First-principles data

r²SCAN gives the rubidium magnesium indium oxide RbMgInO3 [Cmcm, no. 63] an electron effective mass m* of 0.33 m0.
MS2 predicts that the rubidium lithium aluminum fluoride Rb2LiAlF6 [P-3m1, no. 164] has an electron effective mass m* of 0.54 m0.
r²SCAN predicts that Rb2VO2F3 [Pnma] has an electron effective mass m* of 16.00 m0.
HSE12s predicts that Si6SnC2Ge3 [Fmm2, no. 42] has an electron effective mass m* of 0.24 m0.
PBEsol gives the strontium hafnium oxide Sr4Hf3O10 [I4/mmm, no. 139] (+1% (110) biaxial strain) an electron effective mass m* of 0.49 m0.
r2SCAN+rVV10 predicts that the cesium thallium lead bromide Cs3Tl3PbBr8 [R-3m, no. 166] has an electron effective mass m* of 0.53 m0.
r²SCAN predicts that CdZn3Se3Te [R3m, no. 160] has an electron effective mass m* of 0.11 m0.
LDA gives Li2ZnBr2Cl2 [Cmm2, no. 35] an electron effective mass m* of 0.35 m0.